HSE run on KZnP (P-6m2, No. 187), Hg_Zn, 4.17% Hg-doped finished: calculated largest eigenvalue gap in the neighborhood of the Fermi level = 1.450 eV, calculated energy separation between the highest filled and lowest empty states = 1.450 eV